First-principles data

| compound | space group | system | functional | result |
|---|---|---|---|---|
| ordered Mg<sub>0.2</sub>Cd<sub>0.8</sub>Te | R3m | CB electrons | r2SCAN + SOC | Seebeck coefficient at 300 K and a carrier concentration of 1e+18 cm⁻³ -218 μV/K; Seebeck coefficient at 300 K and a carrier concentration of 1e+19 cm⁻³ -74 μV/K; Seebeck coefficient at 300 K and a carrier concentration of 1e+20 cm⁻³ -17 μV/K |
| Ba4Y2Cu7O15 | Cmmm | - | hybrid DFT (HSE06) | maximum absolute site-projected moment within Cu spheres 0.68 Bohr magnetons |
| carbon ditelluride | P4<sub>2</sub>/mnm | at p = 0.5 GPa | B3PW91 | theoretical minimum direct energy gap 2.673 eV |
| C<sub>12</sub>H<sub>10</sub>N<sub>2</sub>O | Pc | - | r2SCAN+rVV10 | K<sub>0</sub> 12 GPa |